First-principles data

formula  symmetry  functional  result
Hf1 O4 Ti1  Cmmm  DFT-r2SCAN  magnitude of e²qQ/h at the Ti site 22.4 MHz; maximum titanium nuclear quadrupole resonance (NQR) frequency 4.80 MHz
Mn1 Sb1 Se2  P21/m  r2SCAN+rVV10  magnitude of e²qQ/h at the Sb site 341 MHz; maximum antimony nuclear quadrupole resonance (NQR) frequency 101 MHz
In2 Pd3 Sb1  Cmcm  DFT-r2SCAN  magnitude of e²qQ/h at the Sb site 55.3 MHz; maximum antimony nuclear quadrupole resonance (NQR) frequency 15.9 MHz
ScRh3Ga2  Cmmm  DFT-r2SCAN  magnitude of e²qQ/h at the Ga site 5.13 MHz; maximum gallium nuclear quadrupole resonance (NQR) frequency 2.68 MHz
ScZr5Ga3  P63/mcm  DFT-r2SCAN  magnitude of e²qQ/h at the Ga site 6.29 MHz; maximum gallium nuclear quadrupole resonance (NQR) frequency 3.34 MHz
La1 Li1 Sr2 Te4  P2/m  r2SCAN+rVV10  magnitude of e²qQ/h at the La site 25.2 MHz; maximum lanthanum nuclear quadrupole resonance (NQR) frequency 5.38 MHz
Ga1 Mg2 Sc1  P4/mmm  DFT-r2SCAN  magnitude of e²qQ/h at the Mg site 4.58 MHz; maximum magnesium nuclear quadrupole resonance (NQR) frequency 1.32 MHz; Vzz(Ga) 5.67 ×10²¹ V/m²; electric field gradient asymmetry η at the gallium nucleus 0.00; magnitude of e²qQ/h at the Ga site 23.4 MHz; maximum gallium nuclear quadrupole resonance (NQR) frequency 11.7 MHz
B1 Ca2 N3 Sr1  P4/mmm  DFT-r2SCAN  magnitude of e²qQ/h at the Ca site 0.198 MHz; maximum calcium nuclear quadrupole resonance (NQR) frequency 0.042 MHz; Vzz(B) -3.57 ×10²¹ V/m²; electric field gradient asymmetry η at the boron nucleus 0.00; magnitude of e²qQ/h at the B site 3.51 MHz; maximum boron nuclear quadrupole resonance (NQR) frequency 1.75 MHz
C8H7CuO2S  Pc  r2SCAN+rVV10  magnitude of e²qQ/h at the S site 26.7 MHz; maximum sulfur nuclear quadrupole resonance (NQR) frequency 13.5 MHz
Cl2 F4 Na2 Pt1  C2/m  DFT-r2SCAN  magnitude of e²qQ/h at the Cl site 51.6 MHz; maximum chlorine nuclear quadrupole resonance (NQR) frequency 25.8 MHz; Vzz(F) 21.1 ×10²¹ V/m²; electric field gradient asymmetry η at the fluorine nucleus 0.10
Mg1 Ni6 Sb1  Pmm2  DFT-r2SCAN  magnitude of e²qQ/h at the Sb site 29.3 MHz; maximum antimony nuclear quadrupole resonance (NQR) frequency 7.83 MHz
LaCuZnP2  P3m1  DFT-r2SCAN  magnitude of e²qQ/h at the Cu site 12.7 MHz; maximum copper nuclear quadrupole resonance (NQR) frequency 6.34 MHz; Vzz(Zn) -0.75 ×10²¹ V/m²; electric field gradient asymmetry η at the zinc nucleus 0.00; magnitude of e²qQ/h at the Zn site 2.22 MHz; maximum zinc nuclear quadrupole resonance (NQR) frequency 0.666 MHz